DFT results

Formula & Symmetry & Theory & Remark & Formation energy referenced to the C2/m phases of Pb$_2$CdO$_2$Cl$_2$ and Pb$_2$CdO$_2$Br$_2$ [meV per atom] \\
\hline
Pb2CdO2BrCl & P-1 & B3PW91 & doubtful: it includes the strain energy of another functional's geometry & 0.780 \\